alpha-CsCl was studied in DFT-LDA, where its mean linear thermal expansion coefficient at 300 K equals 36.34 10⁻⁶/K, its mean Grüneisen parameter at 300 K equals 2.115, its heat capacity at constant pressure at 300 K equals 52.36 J/(mol K) and its entropy at 298.15 K equals 95.90 J/(mol K). Measurements on CsCl (Pm-3m) find a linear thermal expansion coefficient of 45.6 10⁻⁶/K (CsCl structure, 270 K, optical interference), a Grüneisen parameter of 1.97 (at normal volume (V/V0 = 1)), a heat capacity of 52.5 J/(mol K) (bcc, 298 K) and a standard entropy of 101.17 J/(mol K) (298 K).